DFT results

## H in the Rh matrix with 8000 ppm Cu solute at +0.7 GPa and a temperature of 145 °C
PBE with harmonic transition-state theory and trapping results
remark: positive pressure is hydrostatic tension
log10 of the apparent diffusivity in m²/s: -12.19
log₁₀ of the gas permeability in mol/(m·s·Pa^(1/2)): -14.95